Calculated properties

- SnSe2 [Fd-3m]: r²SCAN net magnetic moment 0.0 μB per atom
- TlGeSe3 [Cc]: r2SCAN+rVV10 net magnetic moment 0.0 μB per atom
- NaSbBr4 [C2/c]: r2SCAN+rVV10 net magnetic moment 0.0 μB per atom
- α-Na2MoO4: HSE06 net magnetic moment 0.0 μB per atom
- C4H14CoN2O6P2 [C2/c]: r2SCAN+rVV10 net magnetic moment 0.0 μB per atom
- Cr4AgHgSe8 [F-43m]: r²SCAN net magnetic moment 0.8 μB per atom
- TlBiVCl6 [P-31c]: r2SCAN+U+rVV10 net magnetic moment 0.0 μB per atom
- Pt6Cu5Ge [Cmmm]: r²SCAN net magnetic moment 0.0 μB per atom
- TlAgMnSnI6 [R3]: TASK net magnetic moment 0.5 μB per atom
- MgH2 [P-31m]: HSE06 net magnetic moment 0.0 μB per atom
- Ni3Ir2 [R-3m]: r²SCAN net magnetic moment 0.7 μB per atom
- Mg2GeSiN4 [Pmn21]: HSE06 net magnetic moment 0.0 μB per atom